DFT results

Q: What does DFT (PBE) give for Mn4NiSb2 [I4/mcm, no. 140]?
A: The unit cell volume (Z = 4) is 469.3 Å³.

Q: What does DFT (r2SCAN) give for Co2NiCu2 [R-3m]?
A: The unit-cell volume (hexagonal axes, Z = 3) is 165.2 Å³.

Task: estimate the DFT (r2SCAN) result for Mg2Si [Fm-3m].
Answer: unit cell volume 253.4 Å³, number of atoms in the cell 12 and volume per atom 21.12 Å³

Q: What does rev-vdW-DF2 give for zinc metastannate (ZnSnO3) [R3m, no. 160]?
A: The cell volume (hexagonal axes) is 181.4 Å³ and the number of formula units Z is 3.